formula  symmetry  functional  Sommerfeld parameter γ [mJ/(mol K²)]
VPd<sub>2</sub>NiGe<sub>2</sub>  P2<sub>1</sub>/m  PBEsol+DMFT  11.574
Ba2CoNiGa4  P-1  PBEsol+DMFT  17.736
Mo2ZrVSe8  Pmm2  PBEsol+DMFT  21.04
CoZn<sub>5</sub>  R32  PBEsol+DMFT  6.858
WNb<sub>2</sub>O<sub>6</sub>  C222  PBEsol+DMFT  21.042
Ti<sub>4</sub>CN<sub>2</sub>  I-4m2  PBEsol+DMFT  15.099
Nb2W3C2N3  P-6m2  PBEsol+DMFT  6.14
Y<sub>7</sub>Ni<sub>2</sub>Te<sub>2</sub>  Imm2  PBEsol+DMFT  21.55
Pd<sub>3</sub>Se<sub>2</sub>  R32  PBEsol+DMFT  4.565
TiRhZn  P4mm  PBEsol+DMFT  4.473
LaCuO<sub>3</sub>  R-3c  PBEsol+DMFT  3.685
YNi<sub>2</sub>Si<sub>2</sub>  I4/mmm  PBEsol+DMFT  8.300